First-principles data

ordered CoGa0.8Al0.2 [P4/mmm] by r²SCAN (remark: metallic, and in good metals electrons carry most of the heat) -> B/G ratio 1.89, longitudinal sound velocity v_L 6.04 km s⁻¹, shear wave velocity 3.36 km s⁻¹, mean sound velocity v_m 3.74 km s⁻¹, Debye temperature 493 K, κ_min 1.4 W/(m K)